Calculated properties

According to r2SCAN, Cu2Ag3 (#12) has an avg. NN distance at the Cu site (12 neighbors) of 2.762 Å.

At the PBEsol level, Fe2Pt2CuNi2 (#12) shows an avg. NN distance at the Cu site (12 neighbors) of 2.582 Å.